| crystal | symmetry | system | functional | remark | result |
|---|---|---|---|---|---|
| BaLuCuFeO5 | P4mm | +1.5% uniaxial strain along [110] | MS-PBEl | not the ground state | electronic density of states near the Fermi level (within about 0.2 eV) 0.127 states/eV per atom; spin polarization around the Fermi energy 15.23 %; largest single-site spin moment (m_max) 3.956 Bohr magnetons |
| ordered Zr₂Se₀.₅S₀.₅ | P6̄m2 | - | revTPSS | doubtful: the average over energy may be far from the value at the Fermi level itself, and can even change the other way | electronic density of states near the Fermi level (within about 0.2 eV) 0.523 states/eV per atom |